compound	space group	functional	result
AuSbS₃	P-1, triclinic	r2SCAN+rVV10	total magnetic moment 0.00 μB per formula unit
Ag₄NiF₆	P4/mnc, tetragonal	r2SCAN+U	net moment 2.00 μB/formula unit
TiSn2	Fddd	DFT (r2SCAN)	magnetic moment per formula unit 0.00 μB
YTe₃	P2₁/m, monoclinic	r2SCAN+rVV10	net magnetic moment 0.00 μB per formula unit
InCl	Ibam, orthorhombic	r2SCAN+rVV10	total magnetic moment per formula unit 0.00 μB
HfO(CO3)	P21/c	r2SCAN+rVV10	total magnetic moment per formula unit 0.00 μB
Sc₄CS₃	C2/c, monoclinic	DFT (r2SCAN)	magnetic moment per formula unit 0.00 μB
CrB-type YbSi	Cmcm	DFT (r2SCAN)	net magnetic moment 0.00 μB per formula unit
Sr₂GeSiP₄	I-4, tetragonal	HSEsol	net magnetic moment 0.00 μB per formula unit
AgB2O4	I-42d	DFT (r2SCAN)	total magnetic moment per formula unit 0.67 μB
ScCu₂As₂	P-3m1, trigonal	DFT (r2SCAN)	net magnetic moment 0.00 μB per formula unit
LiAg₃V₄O₁₂	Cm, monoclinic	PBE+U	total spin moment per formula unit 0.00 μB